First-principles data

1. V2Ba2KF11 [C2/m, No. 12]: HSE06 hybrid DFT calculated direct gap E_g^dir 3.67 eV
2. SrSnO3 (strontium tin oxide) [R-3c, No. 167], (11-20)-oriented surface, d_slab = 8.6 Å: HSE06 hybrid DFT calculated E_gap 2.99 eV; vs experiment: bulk SrSnO3 (perovskite, Pnma): optical gap = 4.06 eV
3. pyrite-type rhodium disulphide: r2SCAN meta-GGA Rh-projected mean phonon frequency 142 cm-1, S-projected mean phonon frequency 265 cm-1
4. Ca2VO7As [Cm, No. 8]: r2SCAN meta-GGA C11 155 GPa, C12 52.7 GPa, C13 66.4 GPa, C22 109 GPa, C23 73.7 GPa, C33 119 GPa
5. BiYO3 [R-3, No. 148]: r2SCAN meta-GGA average volume per atom 15.5 Å³ per atom
6. MgCaBaAsP [Cmc2_1, No. 36], hole carriers: r2SCAN with spin–orbit coupling (remark: The undoped crystal's own electrons and holes change the coefficient by 10 μV/K or more up to 10¹⁸ per cm³ at 900 K, and the second set's often at heavier doping and lower temperature too. Those values hang on the gap, and on giving electrons and holes the same relaxation time. r2SCAN usually makes a gap too narrow. HSE06 gives these bands a gap of 1.29 eV) (S²σ/τ)_max at T = 300 K subject to abs(S) ≥ 100 μV/K 4.8 ×10¹⁰ W/(m K² s)
7. Li2PdF5 [Cmcm]: r2SCAN shifted to the HSE06 gap calculated absorption onset energy minus bandgap 0.17 eV, direct optical absorption onset E_onset at 10 μm⁻¹ 3.07 eV, α_dir(589 nm) 0.00 per μm, maximum theoretical PV efficiency for a 0.5-micrometer-thick absorber (direct absorption only) 4.3 %
8. Sn2Ni6P [P-62m, No. 189]: r2SCAN meta-GGA unscreened Drude plasma frequency ħω_p 3.73 eV, smallest principal Drude plasma energy ħω_p 3.63 eV, lowest bulk plasmon energy 18.05 eV, Q_LSP (−ε′/ε″) at 633 nm 0.20, solar-weighted absorptance of an optically thick sample 41 %, visible light transmittance of a 10 nm film 22 %
9. RhAsO4 [I4_1md, No. 109]: r2SCAN meta-GGA phonon free energy F_ph(50 K) 79 meV atom⁻¹, phonon free energy F_ph(100 K) 78 meV atom⁻¹, phonon free energy F_ph(200 K) 72 meV atom⁻¹, phonon free energy F_ph(298 K) 59 meV atom⁻¹, phonon free energy F_ph(600 K) -14 meV atom⁻¹, phonon free energy F_ph(1000 K) -164 meV atom⁻¹
10. ZnIr3Ca2 [R-3m, No. 166]: r2SCAN meta-GGA shortest Ir–Zn distance 2.63 Å, shortest Ca–Ir distance 3.10 Å
11. Pb3O3H2I2 [C2/m, No. 12]: r2SCAN meta-GGA (remark: without LO-TO splitting) highest phonon wavenumber at q = 0 (without LO–TO splitting) 3778 cm-1
12. AuBa2O2I [R-3m, No. 166]: MACE-MPA-0 (machine-learned potential) average volume per atom 29.9 Å³ per atom
13. YPdScSe3 [Cmcm]: r2SCAN shifted to the HSE06 gap calculated absorption onset energy minus bandgap 0.15 eV, direct optical absorption onset E_onset at 10 μm⁻¹ 2.03 eV, α_dir(589 nm) 16 per μm, maximum theoretical PV efficiency for a 0.5-micrometer-thick absorber (direct absorption only) 24.1 %
14. Y3Rh2Ir [P-3m1]: r2SCAN meta-GGA reflectivity (450 nm) 33 %, reflectivity (550 nm) 49 %, reflectivity (633 nm) 60 %, reflectivity (650 nm) 62 %
15. Ca2PaScBi4 [P2/m]: r2SCAN+rVV10 m_h* at 5° from [101] 0.59 mₑ, m_h* (∥ b) 0.64 mₑ, m_h* at 6° from [10−1] 1.7 mₑ
16. ordered Ga0.5Al0.5P [P3m1, No. 156]: r2SCAN meta-GGA net magnetization 0.00 μB per atom
17. ZrNBr [R-3m], S on N's site: r2SCAN+rVV10 with HSE06 band edges E_CBM - E(+/0) 0.10 eV
18. RbLiAg2Te2 [P-3m1]: DFT (PBEsol) (remark: doubtful: the cell is unstable against strain in DFT) elastic stiffness constant C11 61.04 GPa, elastic stiffness constant C12 31.67 GPa, elastic stiffness constant C13 14.34 GPa, elastic stiffness constant C33 42.68 GPa, elastic stiffness constant C44 -13.50 GPa
19. Cr3InZn2S8 [R-3m, No. 166], calculated at 300 K: r2SCAN meta-GGA median free path ℓ of the phonons that carry heat 190 nm, median group velocity of heat-carrying phonons 3.1 km s⁻¹, median heat-carrier lifetime 57 ps
20. LiVO2(TeO3) [P212121], Sb on Te's site, in the growth that favours it most: r2SCAN with HSE06 band edges ΔE_f(q = +1) with the Fermi energy at the VBM -0.32 eV, ΔE_f(q = -1) with the Fermi energy at the VBM 3.14 eV
21. non-crystalline Ga0.55In0.23Zn0.22Ox: r2SCAN+rVV10 (remark: a learned potential made the glass; this method failed its lab check; its conductivities tend to be low) thermal conductivity at 600 K from Allen-Feldman theory 0.897 W/m·K
22. MoSmO4Cl [C2/m, No. 12], calculated at 300 K: r2SCAN meta-GGA κ_L,a 1.9 W/m·K, κ_L along b 1.8 W/m·K, c-axis phonon thermal conductivity k_ph 2.0 W/m·K
23. IrBaO5 [P-1, No. 2], (010)-oriented surface, d_slab = 11.6 Å: DFT (PBEsol) calculated E_gap 0.00 eV
24. Sn2Sr8Ge [C2/m, No. 12]: r2SCAN meta-GGA Fermi-level density of states 0.35 per eV per atom
25. Y3CoGa3Sn2 [P-62m]: r2SCAN meta-GGA principal component of the electric field gradient at the yttrium site -0.92 ×10²¹ V/m², electric field gradient asymmetry η at the yttrium nucleus 0.84, principal component of the electric field gradient at the cobalt site 4.91 ×10²¹ V/m², electric field gradient asymmetry η at the cobalt nucleus 0.00, absolute value of the nuclear quadrupole coupling constant of cobalt 49.8 MHz, highest NQR transition frequency for Co 10.7 MHz
26. Ba2Nb2O7 [Cmc21], holes: HSE06 with spin–orbit coupling Seebeck coefficient at 600 K and a carrier concentration of 1e+18 cm⁻³ 765 μV K⁻¹, Seebeck coefficient at 600 K and a carrier concentration of 1e+19 cm⁻³ 567 μV K⁻¹, Seebeck coefficient at 600 K and a carrier concentration of 1e+20 cm⁻³ 368 μV K⁻¹, Seebeck coefficient at 600 K and a carrier concentration of 1e+21 cm⁻³ 162 μV K⁻¹
27. CrGaCl2F [P4/mmm, No. 123]: r2SCAN+U principal component of the electric field gradient at the fluorine site 11.4 ×10²¹ V/m², electric field gradient asymmetry η at the fluorine nucleus 0.01
28. Nb2TiZnO8 [P-4m2, No. 115]: r2SCAN meta-GGA E_form -2.75 eV atom⁻¹
29. CuAgY2O4 [P2/c, No. 13]: r2SCAN meta-GGA calculated direct gap E_g^dir 1.12 eV
30. LaFI2 [P6_3/mmc, No. 194]: DFT-LDA direction-averaged hole mass m_h (harmonic mean) 0.736 mₑ
31. Rh3Ir [Pm-3m], -3% uniaxial strain along [001]: HSE06 hybrid DFT lowest zone-centre optic mode frequency (negative when imaginary) 154.6 cm-1
32. Ga2Ti2Mg [P4/mbm, No. 127]: r2SCAN meta-GGA Fermi-level density of states 0.34 per eV per atom